- NpHgK2O6 in #12: DFT-r2SCAN μ_Hg 0.15 μ_B, μ_Np 0.10 μ_B
- TiCa4N4 in #2, Co replacing Ti: r2SCAN with HSE06 band edges zero-phonon energy for hole capture at a centre of charge -1 1.70 eV, relaxation energy E_rel (hole capture, initial charge -1) 0.46 eV, mean phonon energy ħω for hole capture at q = -1 57 meV, lower bound on the Huang–Rhys factor S for hole capture in charge state -1 8.1, classical barrier for nonradiative hole capture in charge state -1 0.84 eV, photoluminescence peak energy for radiative recombination of a valence-band hole with the defect in charge state -1 1.24 eV